Computed values

Crystal  Symmetry  Method  Mean long-wavelength refractive index  Birefringence (ne − no)
Ga3Al4N7  #160  PBEsol  2.267  -0.006